Simulation summary

We ran r²SCAN+U+rVV10 on KMnInCl4 (P21/m) and found that its net spin moment is 0.0 μB/atom.
We ran DFT (r2SCAN) on F1 N1 Si1 (No. 29) and found that its net spin moment is 0.0 μB/atom.
We ran DFT (r2SCAN) on K4 Np3 O12 Rb1 (No. 229) and found that its net spin moment is 0.0 μB/atom.
We ran r²SCAN+U on Br8 Li5 Mn1 (No. 65) and found that its net spin moment is 0.0 μB/atom.
When Co6 Ge2 P1 (No. 189) is calculated with DFT (r2SCAN), the net spin moment is 0.6 μB/atom.
We ran r²SCAN+rVV10 on HgWI6 (P42/mcm) and found that its net spin moment is 0.0 μB/atom.
We ran DFT (r2SCAN) on O7 P2 Tc1 (No. 4) and found that its net spin moment is 0.0 μB/atom.
When Li2 S6 Ti1 V2 (No. 12) is calculated with DFT (r2SCAN), the net spin moment is 0.4 μB/atom.